| compound | space group | functional | result |
|---|---|---|---|
| tetragonal perovskite VPbO3 | - | r2SCAN | unit cell volume 68.30 Å³; number of formula units Z 1 |
| α-Fe | - | optB86b-vdW | unit cell volume (2 atoms) 22.04 Å³ |
| tetragonal Cr5B3 | I4/mcm | PBEsol | unit cell volume (32 atoms) 286.1 Å³; volume per atom 8.940 Å³ |
| orthorhombic Cu2NiCo2 | Immm | PBEsol | unit cell volume 107.3 Å³; number of atoms in the cell 10; volume per atom 10.73 Å³ |
| tetragonal Rh4MgBa2Sb3 | P-4m2 | r2SCAN | unit cell volume (10 atoms) 227.6 Å³ |
| tetragonal Pt2NdB2C | I4/mmm | r2SCAN | unit cell volume (Z = 2) 158.8 Å³; volume per atom 13.23 Å³ |
| orthorhombic Pb3BaS4 | Cmmm | r2SCAN | unit cell volume 451.5 Å³; number of formula units Z 2 |
| orthorhombic BiTl | Pmma | r2SCAN+rVV10 | unit cell volume 126.5 Å³; number of atoms in the cell 4 |